Within DFT-r2SCAN, zircon-type ScAsO4 [I41/amd] is found to have a unit cell volume (Z = 4) of 276.7 Å³.
C6H9BrN2Se2 [C2/c] was studied in rVV10, where its unit cell volume (160 atoms) equals 1919 Å³.
Within LAK, Li2GeO3 [Cmc21] is found to have a unit cell volume (24 atoms) of 258.0 Å³.
Within DFT-r2SCAN, IrPtO4 [Cmmm] is found to have a cell volume (12 atoms) of 129.6 Å³ and a volume per atom of 10.80 Å³.
NbHfSi2O7 [C2] was studied in DFT-HSE06, where its cell volume V equals 260.5 Å³ and its number of atoms in the cell equals 22.
ZnAgCuSiSe4 [I-4] was studied in DFT-r2SCAN, where its conventional cell volume (Z = 2) equals 361.7 Å³ and its volume per atom equals 22.61 Å³.
Within DFT-r2SCAN, NaSrSnNbO6 [F-43m] is found to have a cell volume V (Z = 4) of 515.3 Å³.
Within PET-MAD-S 1.6 (machine-learned potential), Ti2SrBaO6 [P4/mmm] is found to have a conventional cell volume of 123.3 Å³ and a number of atoms in the cell of 10.
Y5Ni [C2/m] was studied in DFT-r2SCAN, where its volume of the conventional unit cell (12 atoms) equals 345.7 Å³ and its volume per atom equals 28.81 Å³.
Within DFT-PBEsol, NiW3TaSi7 [Pmm2] is found to have a unit cell volume of 179.8 Å³, a number of atoms in the cell of 12 and a volume per atom of 14.98 Å³.
CHP5O3 [Cc] was studied in DFT (LDA), where its unit-cell volume (40 atoms) equals 539.8 Å³ and its volume per atom equals 13.49 Å³.
GaAlN2 [R3m] was studied in DFT-HSE06, where its cell volume (hexagonal axes) equals 261.4 Å³, its number of formula units Z equals 6 and its volume per atom equals 10.89 Å³.
In4BrClI2 [Cm] was studied in PET-OMat-S (machine-learned potential), where its unit cell volume equals 581.3 Å³ and its number of atoms in the cell equals 16.
Cs2RbTlPd2S4 [Cm] was studied in DFT-PBEsol, where its volume of the conventional unit cell (20 atoms) equals 536.9 Å³.
Within DFT-r2SCAN, Zn7HgTe8 [Pm] is found to have a volume of the unit cell of 469.8 Å³, a number of formula units Z of 1 and a volume per atom of 29.37 Å³.
RhCaSi [P4/nmm] was studied in optPBE-vdW, where its volume of the unit cell (Z = 2) equals 118.7 Å³ and its volume per atom equals 19.78 Å³.
Within vdW-DF-cx, CoNiMo2 [P4/mmm] (remark: doubtful) is found to have a conventional cell volume (Z = 1) of 50.86 Å³.
Cr2MoTaC2 [Pm] was studied in DFT-r2SCAN, where its volume of the conventional unit cell (6 atoms) equals 68.65 Å³ and its volume per atom equals 11.44 Å³.
Sn5Si9 [R3m] was studied in DFT-PBE, where its unit cell volume (hexagonal axes, Z = 3) equals 1088 Å³.
Ra4RbO5 [C2/m] was studied in DFT-r2SCAN, where its unit-cell volume equals 464.2 Å³ and its number of atoms in the cell equals 20.
Within DFT-r2SCAN, Au4K3Cs [Im-3m] is found to have a volume of the unit cell of 526.5 Å³ and a number of formula units Z of 2.
epsilon-TiO was studied in DFT-r2SCAN, where its unit cell volume equals 61.95 Å³ and its number of atoms in the cell equals 6.
Within DFT-r2SCAN, Cu4Pd [C2/m] is found to have a cell volume of 122.0 Å³ and a number of atoms in the cell of 10.
Ni4RuTa [F-43m] was studied in DFT-PBEsol, where its cell volume (24 atoms) equals 283.5 Å³.
Within DFT-HSE06, Pt4Ni3PdAu4Al4 [I4mm] is found to have a unit cell volume of 459.2 Å³ and a number of atoms in the cell of 32.
TlK2RbBr6 [R3] was studied in r²SCAN+rVV10, where its volume of the conventional unit cell (hexagonal axes) equals 1137 Å³ and its number of atoms in the cell equals 30.
SnAu2BaSe4 [I222] was studied in DFT-HSE06, where its conventional cell volume (16 atoms) equals 483.0 Å³.
Within DFT-r2SCAN, RuCo3Y2P4 [C222] is found to have a unit-cell volume (20 atoms) of 283.9 Å³ and a volume per atom of 14.19 Å³.
Within r²SCAN+U, MoAlBa2O6 [I4/mmm] is found to have a volume of the conventional unit cell of 250.8 Å³ and a number of formula units Z of 2.
m-VLaO4 was studied in HSE06+D3, where its unit cell volume (Z = 4) equals 323.8 Å³ and its volume per atom equals 13.49 Å³.
Within r²SCAN+rVV10, Pb4PdCs2 [I4/mcm] is found to have a unit-cell volume (28 atoms) of 1180 Å³.
Within MACE-MPA-0 (machine-learned potential), AlB2As2P [P3m1] is found to have a conventional cell volume (12 atoms) of 189.2 Å³ and a volume per atom of 15.76 Å³.